DFT results

formula, space group, theory, resistivity at 300 K (a) [μΩ cm], resistivity at 300 K (c) [μΩ cm]
SrNi3Ge2, P63/mmc, r²SCAN, 8.6, 220
rhombohedral P4 Sb1 Y5, R-3m, PBEsol+SOC, 24, 140